DFT results

r²SCAN+rVV10 with HSE06 band edges predicts that AlSb(100) on top of CdZnTe2(001) [zincblende (100)], lattice match 4 (remark: not checked against measurements) has a valence band step from CdZnTe2 to AlSb of 0.01 eV and a conduction band step from CdZnTe2 to AlSb of 0.03 eV.